First-principles data

Crystal & Space group & System & experiment & Method & Remark & Result \\
\hline
cubic AsBaNa & F$\bar{4}$3m & - & - & PET-OMat-S (machine-learned potential) & - & lowest ω$_{opt}$(Γ) (< 0 if imaginary) 125.3 cm^-1; Tr(κ$_{L}$)/3 at 300 K 1.343 W m⁻¹ K⁻¹; average lattice thermal conductivity of the isotopically pure crystal at 300 K 1.344 W m⁻¹ K⁻¹ \\
skutterudite rhodium triarsenide & - & - & - & DFT (r2SCAN) & - & shear modulus G 84 GPa; elastic modulus 207 GPa \\
VPd7 & I4/mmm & - & - & r2SCAN+rVV10 & doubtful: it includes the strain energy of another functional's geometry & heat of formation -0.18 eV per atom \\
orthorhombic HfO$_{4}$Sr$_{2}$ & Pbam & - & - & SevenNet-l3i5+D3(BJ) (machine-learned potential) & - & heat of formation -3.27 eV per atom \\
Na3CeNp2Te6 & C2/m & - & - & hybrid DFT (HSE06) & - & computed energy band gap 1.28 eV \\
orthorhombic lanthanum titanium trioxide & - & - & ordered moment = 0.46 μB (orthorhombic, for Ti) & r2SCAN+U & - & largest local spin moment inside an integration sphere 0.65 Bohr magnetons; average spin splitting in the highest 1 eV of occupied states 0.008 eV; splitting between spin-up and spin-down bands averaged over the bottom 1 eV of empty states 0.009 eV; stabilization energy of the best altermagnetic state over the best competing magnetic state 2.3 meV per magnetic atom \\
an amorphous solid of 37.5% Li, 12.5% P, 50.0% S by atoms & - & - & - & r2SCAN+rVV10 & a learned potential made the glass & harmonic c$_{V}$ at 500 K 1.04 J/(g K); harmonic c$_{V}$ at 600 K 1.06 J/(g K) \\
orthorhombic Cd$_{2}$HgS$_{2}$Se & Cmc2$_{1}$ & hole transport & - & HSE06 + SOC & - & maximum PF/τ at 300 K 7.7 ×10¹⁰ W/(m K² s); maximum PF/τ at 600 K 24 ×10¹⁰ W/(m K² s); maximum PF/τ at 900 K 41 ×10¹⁰ W/(m K² s) \\
cubic RhZn$_{4}$Zr & F$\bar{4}$3m & - & - & DFT (r2SCAN) & - & bare conduction-electron plasma energy E$_{p}$ 1.83 eV; energy of the lowest plasmon mode 14.71 eV; solar absorptivity of the opaque material 47 %; daylight transmission at 10 nm thickness 17 %; mean imaginary dielectric constant ε₂ due to interband transitions at wavelengths of 800 to 2500 nm 17 \\
orthorhombic F$_{2}$LaLuSe$_{2}$ & Amm2 & - & - & hybrid DFT (HSE06) & - & volume per atom 23.9 A^3/atom \\
orthorhombic AgBiPtS$_{3}$ & P2$_{1}$2$_{1}$2$_{1}$ & - & - & DFT (r2SCAN) & - & main component V$_{zz}$ of the EFG tensor at Ag -6.22 ×10²¹ V/m²; EFG asymmetry parameter η at the Ag site 0.39; main component V$_{zz}$ of the EFG tensor at Bi -36.6 ×10²¹ V/m²; EFG asymmetry parameter η at the Bi site 0.79; magnitude of C$_{Q}$(Bi) 373 MHz; highest Bi NQR frequency 58.9 MHz \\
monoclinic Ra$_{2}$S$_{2}$SnTe$_{2}$ & P2$_{1}$/m & - & - & r2SCAN+rVV10 & - & average Bader charge of Ra 1.51 e; average Bader charge of Sn 1.11 e; average Bader charge of Te -0.90 e; average Bader charge of S -1.17 e \\
rhombohedral Mg$_{2}$Pd$_{3}$Sb$_{2}$ & R3m & - & - & DFT (r2SCAN) & - & distance between the nearest magnesium and palladium atoms 2.69 Å; distance between the nearest palladium and antimony atoms 2.72 Å \\
orthorhombic RuTa$_{6}$V$_{5}$ & Immm & - & - & DFT (r2SCAN) & - & total spin mag. moment incl. SO coupling 0.34 μB per formula unit \\
tetragonal Ca$_{5}$InMg$_{4}$ & P4/mmm & - & - & DFT (r2SCAN) & - & main component V$_{zz}$ of the EFG tensor at In -4.52 ×10²¹ V/m²; EFG asymmetry parameter η at the In site 0.00; magnitude of C$_{Q}$(In) 84.3 MHz; highest In NQR frequency 14.1 MHz \\
GdCd4O(BO3)3 & Cm & - & - & B3LYP & - & computed E$_{g}$^dir 3.94 eV \\